Computed values

Calculations on ZrTa<sub>5</sub>C<sub>6</sub> (#12) with r²SCAN yield a cell volume per atom of 11 A^3/atom.